First-principles data

crystal  symmetry  method  remark  result
B20 GaPd  -  r2SCAN  -  dω_max/dP 2.8 cm-1/GPa; Grüneisen parameter of the highest-frequency mode 1.80; lowest Grüneisen parameter among modes from 50 cm-1 upward 1.56; bulk modulus (K) 147 GPa
VTaP2  Pmc21  optB88-vdW  -  density of states within about 0.2 eV of the Fermi energy 0.487 states/eV per atom
CoIrMo4Si2  #115  PBEsol+DMFT  -  largest lasting magnetic moment of any d shell in the paramagnetic regime 0.576 μB; maximum instantaneous local moment of a d shell 1.728 μB; quasiparticle mass enhancement factor m*/m_b 1.441
ordered Sc2Se2.5S0.5  #12  r2SCAN + SOC  The undoped crystal's own electrons and holes change the coefficient by 10 μV/K or more up to 10²⁰ per cm³ at 300 K, up to 10²⁰ at 600 K and up to 10²¹ at 900 K, and the second set's often at heavier doping and lower temperature too. Those values, of which some even have their sign reversed, hang on the overlap, and on giving electrons and holes the same relaxation time. r2SCAN can close a real gap. HSE06 gives these bands a gap of 0.40 eV  Seebeck coefficient α at 300 K without doping -31 μV/K; Seebeck coefficient α at 600 K without doping -25 μV/K; Seebeck coefficient α at 900 K without doping -27 μV/K
Os3CaNa4O12  #174  r2SCAN  -  calculated minimum vertical gap between the valence and conduction bands 0.51 eV
calcium ferrite-type In2SrO4  -  G0W0@r2SCAN (with r2SCAN's spin-orbit coupling added)  -  calculated G0W0+SOC direct band gap 3.98 eV; calculated ΔE_g (direct minus fundamental, SOC-corrected G0W0) 0.05 eV
NbRuRhGe  I-4m2  r2SCAN  -  ρλ product along the least favorable axis 40.6 ×10⁻¹⁶ Ω m²
Ga3SiCN3  Pm  r2SCAN  -  heat of formation -0.59 eV/atom